Computed values

formula	symmetry	theory	calculated band gap [eV]
PdBrCl	P21/c	r2SCAN+rVV10	1.16